Compound	Space group	Theory	Formation energy from the elements [eV atom⁻¹]
hexagonal CaPdAs	P-6m2	DFT (r2SCAN)	-1.1